Simulation summary

| Crystal | Symmetry | Method | Remark | Magnetic moment per formula unit [μB] |
|---|---|---|---|---|
| NiV(OH)₆ | #146 | r²SCAN+U+rVV10 | - | 3.00 |
| niobium oxyphosphate | #19 | r²SCAN+rVV10 | - | 0.00 |
| BaTm2O4 | Cmcm | r²SCAN | 4f moments left out | 0.00 |
| A15 Cr₃Ga | #223 | revTPSS | - | 0.00 |
| molybdenum trioxide | #46 | r²SCAN+rVV10 | - | 0.00 |
| YRu₂Si₂ | #139 | PBEsol | - | 0.00 |
| Ba6Nb5S17 | P1 | r²SCAN+rVV10 | - | 0.00 |
| GaAlS₃ | #36 | r²SCAN+rVV10 | - | 0.00 |